Calculated properties

K2CaSi4 [Pmmn] by HSE06 hybrid DFT => total spin moment 0.00 μB per formula unit
paramelaconite (Cu4O3) by r2SCAN+U => magnetic moment per formula unit 0.00 μB
ilmenite NiTiO3 [R-3] by r2SCAN meta-GGA => net magnetic moment per formula unit 0.00 μB
VMoCu10 [C2/m] by LAK (remark: another spin order may be lower) => net moment 5.00 μB per formula unit
Sc6Sb5Se [C2/m] by r2SCAN+rVV10 => net magnetic moment per formula unit 0.00 μB
Ce3Ga3Ge2O10S3 [P-62c] by optB86b-vdW => magnetic moment per formula unit 3.00 μB
ThMn2 [Fd-3m] by r2SCAN meta-GGA => net magnetic moment 0.00 μB per formula unit
CsPrCdTe3 [Cmcm] by DFT (PBEsol) (remark: other calculations of this phase find no net moment) => total magnetic moment 2.00 μB per formula unit
ScTi3Mo3 [R-3] by r2SCAN meta-GGA => net moment 0.00 μB/formula unit
Pb2TiMnO6 [P4/mmm] by revPBE (remark: another spin order may be lower) => net moment 3.01 μB per formula unit
Ca2RuCuO6 [R3] by WC (remark: another spin order may be lower) => total spin moment 1.0 μB/formula unit
Zn(SCN)2 [I-4] by r2SCAN meta-GGA => net moment per formula unit 0.00 μB
SrV6O16 [Amm2] by PBE+U => magnetic moment 0.00 μB per formula unit
ScMo2Co3Ge3 [Imm2] by r2SCAN+rVV10 => magnetic moment 0.00 μB/formula unit
MoVPt2Se8 [P2] by r2SCAN+rVV10 (remark: doubtful; another spin order may be lower) => magnetic moment 0.98 μB per formula unit
CsPbTeF7 [Pmn21] by r2SCAN meta-GGA => magnetic moment 0.00 μB per formula unit
FeCoNi [I4mm] by DFT-LDA => total magnetic moment 4.78 μB per formula unit
AgYCdTe3 [R3m] by r2SCAN+rVV10 => net moment 0.00 μB/formula unit
Y4CoAu3 [P4/mmm] by r2SCAN meta-GGA => total spin moment per formula unit 0.94 μB
AuSbTe [C2/m] by r2SCAN+D4 => total magnetic moment per formula unit 0.00 μB
MnSn2O6 [P42/mnm] by HSE06 hybrid DFT => magnetic moment 3.00 μB per formula unit
CsSr3GeCl3 [Pm-3m] by r2SCAN meta-GGA => net magnetic moment per formula unit 0.00 μB
SrPtSn [Pnma] by r2SCAN+rVV10 => magnetic moment 0.00 μB/formula unit
Ca2PtN2 [I4/mmm] by r2SCAN+rVV10 => magnetic moment per formula unit 0.00 μB